## Na₃AlTe₃ (P2₁/c, no. 14)
HSE06 results
calculated energy band gap: 2.9 eV

## Ce₂TeH₄ (R3̄m, no. 166)
AM05 results
enthalpy of formation: -0.7 eV/atom

## Ag2SnTe3 (Cmc21)
HSE06 with spin–orbit coupling results
undoped c-axis Seebeck coefficient at 300 K: -430 uV/K
undoped c-axis Seebeck coefficient at 600 K: -225 uV/K
undoped c-axis Seebeck coefficient at 900 K: -100 uV/K

## Ba₆IrPtAu₂ (R3, no. 146)
r2SCAN results
average Bader charge of Ba: 1.08 e
average Bader charge of Ir: -1.97 e
average Bader charge of Pt: -1.70 e
average Bader charge of Au: -1.40 e

## alpha-quartz SiO2 (P3221), vacancy of O next to a vacancy of O
HSE06 results
remark: v_O–v_O(+4) may not be converged; v_O–v_O(+2) may not be converged
(4+/2+) level relative to the valence band maximum: 2.29 eV
(4+/2+) level's depth below the conduction band minimum: 5.49 eV

## ordered Zr₀.₅Ti₁.₅Ni (C2/m, no. 12)
r2SCAN results
Zr 4d projected DOS at the Fermi level (states/eV per Zr atom): 0.78
Ti 3d projected DOS at the Fermi level (states/eV per Ti atom): 0.92
Ni 3d projected DOS at the Fermi level (states/eV per Ni atom): 0.34

## amorphous 71HfO₂–21.9Lu₂O₃–7.1Al₂O₃ (mol%)
r²SCAN+rVV10 results
remark: a learned potential made the glass
density: 8.66 g/cm³

## Na₂Zr(OH)₆ (R3̄, no. 148)
r²SCAN+rVV10 results
volume: 10 Å^3/atom